First-principles data

[r2SCAN meta-GGA] trigonal Ca2CuAu6 in P-3m1, trigonal: cell volume V (9 atoms) = 178.4 Å³, volume per atom = 19.82 Å³
[MACE-MPA-0 (machine-learned potential)] tetragonal LaPdGeN in P4/nmm, tetragonal: volume of the unit cell (8 atoms) = 141.2 Å³
[PBE+U] CsBiV2O7 in Pmc21: unit cell volume = 318.8 Å³, number of atoms in the cell = 22
[PET-MAD-S 1.6+D3(BJ) (machine-learned potential)] tetragonal GaVO4 (gallium vanadate) in I41/amd, tetragonal: unit-cell volume (Z = 4) = 273.0 Å³
[r2SCAN meta-GGA] tetragonal Ti3Mo2Au in P4/mmm, tetragonal: cell volume = 96.60 Å³, number of formula units Z = 1
[DFT (PBE)] trigonal Cd3BeS3Se in P3m1, trigonal: volume of the conventional unit cell (8 atoms) = 191.9 Å³
[DFT (PBE)] cubic MoGa7 in Fm-3m, cubic: unit cell volume (Z = 4) = 541.6 Å³, volume per atom = 16.92 Å³
[r2SCAN meta-GGA] CaZn2GaAl in F222: unit-cell volume = 375.5 Å³, number of atoms in the cell = 20
[DFT (PBEsol)] monoclinic HfTa3SiGe in C2, monoclinic: volume of the conventional unit cell = 199.6 Å³, number of atoms in the cell = 12
[PET-OMat-S (machine-learned potential)] monoclinic Pb2Si3C5 in Cm, monoclinic: unit-cell volume (Z = 2) = 266.5 Å³
[PET-OMat-S+D3(BJ) (machine-learned potential)] Al2InN3 in P-3m1: volume of the conventional unit cell (6 atoms) = 57.91 Å³, volume per atom = 9.652 Å³
[PBE+D3] Bi4AsTe4I in C2/m: volume of the unit cell (Z = 2) = 682.9 Å³
[r2SCAN+rVV10] trigonal Cr2SbTe6 in P-31m, trigonal: volume of the unit cell (9 atoms) = 249.2 Å³
[MACE-MPA-0 (machine-learned potential)] monoclinic In3Au2Sb5 in C2/m, monoclinic: cell volume (Z = 2) = 539.0 Å³
[MACE-MPA-0 (machine-learned potential)] ZnHgPb2O6 in R3: unit cell volume (hexagonal axes) = 414.5 Å³, number of atoms in the cell = 30
[DFT (PBE)] C15 LaNi2 in Fd-3m: cell volume V (24 atoms) = 401.0 Å³, volume per atom = 16.71 Å³